First-principles data

compound  symmetry  case  functional  result
manganese cobalt silicide Mn2CoSi  Pmmm, No. 47  -  r2SCAN  energy above hull 114 meV/atom; cohesive energy 4.24 eV/atom; states at Fermi level 0.40 per eV per atom; unenhanced Sommerfeld coefficient 3.72 mJ/(mol K²); density 6.91 g/cm³
VSn3S7Se  P3m1, No. 156  ε_biax = -3% in the (0001) plane  PBEsol+DMFT  electronic heat capacity coefficient γ 43.39 mJ/(mol K²)